Computed values

crystal, space group, theory, result
NbCa2Li3O6, "C2/m, monoclinic", DFT (r2SCAN), unit-cell volume 273.8 Å³; number of formula units Z 2
RbZnLuBr6, P312, DFT (r2SCAN), unit-cell volume (Z = 1) 321.9 Å³
Cu2IrLa4Si3HCl, "P3m1, trigonal", DFT (PBEsol), unit-cell volume 244.4 Å³; number of atoms in the cell 12; volume per atom 20.37 Å³
Fe2PdMn2Co4, C2/m, PET-OMat-S (machine-learned potential), unit-cell volume (Z = 2) 207.1 Å³
Li5NaS6, "Amm2, orthorhombic", DFT (PBEsol), unit-cell volume 418.0 Å³; number of atoms in the cell 24
AlFe5, "P4/mmm, tetragonal", DFT (r2SCAN), unit-cell volume (Z = 1) 72.12 Å³
Li2SbF5, Cm, DFT (r2SCAN), unit-cell volume (16 atoms) 220.2 Å³
PbSi2, "P3m1, trigonal", DFT (r2SCAN), unit-cell volume (12 atoms) 309.8 Å³